First-principles data

DFT (r2SCAN) run on Os2AlSi (P4/mmm, no. 123) finished: cell volume = 51.96 Å³, number of formula units Z = 1
r²SCAN+rVV10 run on NaAlS2 (Pna21, no. 33) finished: cell volume = 355.4 Å³, number of formula units Z = 4
DFT (r2SCAN) run on ScGaAl2O6 (P-3m1, no. 164) finished: cell volume = 99.58 Å³, number of formula units Z = 1
r²SCAN+rVV10 run on SrAuSn (P63/mmc) finished: cell volume (6 atoms) = 165.7 Å³
DFT-PBEsol run on ordered Ti2Ru3BiSb0.5As0.5 (Cm, no. 8) finished: cell volume = 465.4 Å³, number of atoms in the cell = 28
DFT (r2SCAN) run on Na2ZnF4 (I4/mmm, no. 139) finished: cell volume = 183.5 Å³, number of atoms in the cell = 14
HSE06+D3(BJ) run on NaTaOCl4 (C2, no. 5) finished: cell volume (Z = 2) = 306.5 Å³
rev-vdW-DF2 run on hexagonal iron monogermanide finished: cell volume = 84.90 Å³, number of atoms in the cell = 6, volume per atom = 14.15 Å³
EAM (force field) run on Zr3Al (Pm-3m, no. 221) finished: cell volume = 89.52 Å³, number of atoms in the cell = 4, volume per atom = 22.38 Å³
DFT-PBEsol run on Ga2NAs (R3m) finished: cell volume (hexagonal axes, Z = 3) = 200.0 Å³
DFT (r2SCAN) run on NaMg2AlSe4 (Pmn21, no. 31) finished: cell volume (16 atoms) = 423.8 Å³, volume per atom = 26.49 Å³
HISS run on ordered Na0.25Li1.75O (Imm2, no. 44) finished: cell volume = 239.3 Å³, number of atoms in the cell = 24
SevenNet-l3i5+D3(BJ) (machine-learned potential) run on CdBr2 (cadmium dibromide) (P-4m2, no. 115) finished: cell volume (3 atoms) = 100.6 Å³
r²SCAN+rVV10 run on Ta2Ru4CdSn (P4/mmm, no. 123) finished: cell volume = 125.0 Å³, number of formula units Z = 1
r²SCAN+SOC run on TiPt3Ag2 (Cmmm, no. 65) finished: cell volume = 188.4 Å³, number of atoms in the cell = 12
DFT-PBEsol run on ZnSc4Zr (P4/mmm, no. 123) finished: cell volume = 129.7 Å³, number of atoms in the cell = 6
DFT-PBEsol run on Li2Ga (Cmcm, no. 63) finished: cell volume = 183.8 Å³, number of atoms in the cell = 12, volume per atom = 15.32 Å³
DFT-PBEsol run on ScTa2Ru3 (P4/mmm, no. 123) finished: cell volume (Z = 1) = 93.64 Å³
DFT-PBEsol run on Ga4AlBN6 (R3) finished: cell volume (hexagonal axes, 36 atoms) = 365.5 Å³
DFT-PBEsol run on ordered Ca0.25Sr0.75S (P4/mmm, no. 123) finished: cell volume (8 atoms) = 204.8 Å³, volume per atom = 25.61 Å³
r²SCAN+rVV10 run on Er2Mg3In3 (Pmmm, no. 47) finished: cell volume = 186.2 Å³, number of formula units Z = 1
WC run on SnGeO4 (P2/c) finished: cell volume (12 atoms) = 129.6 Å³, volume per atom = 10.80 Å³
HSE12s run on HfNb3PdIn (P1, no. 1) finished: cell volume = 220.1 Å³, number of atoms in the cell = 12, volume per atom = 18.34 Å³
HSEsol run on δ-tungsten monocarbide finished: cell volume = 20.30 Å³, number of formula units Z = 1, volume per atom = 10.15 Å³
DFT-PBEsol run on Sc2Co3In (P63/mmc) finished: cell volume = 180.0 Å³, number of atoms in the cell = 12
OFR2 run on LaRhGa (P-62m, no. 189) finished: cell volume = 182.3 Å³, number of formula units Z = 3
PBE+D3(BJ) run on NbMo3S8 (P-6m2) finished: cell volume = 210.7 Å³, number of formula units Z = 1
DFT (r2SCAN) run on Sc2TlC (P63/mmc) finished: cell volume = 149.2 Å³, number of atoms in the cell = 8
hybrid DFT (HSE06) run on CaIn4BiSb (Cm, no. 8) (remark: doubtful: it relaxed to a cell whose proportions differ from the given one's by over 8%) finished: cell volume = 395.5 Å³, number of formula units Z = 2
DFT (r2SCAN) run on ScPuF6 (Fm-3m, no. 225) finished: cell volume = 641.3 Å³, number of formula units Z = 4
Stillinger-Weber (force field) run on ordered Cd0.75Zn0.25S (P3m1, no. 156) finished: cell volume = 187.4 Å³, number of atoms in the cell = 8, volume per atom = 23.43 Å³
DFT-PBE run on HfSn3O8 (P-4m2, no. 115) finished: cell volume (Z = 1) = 143.3 Å³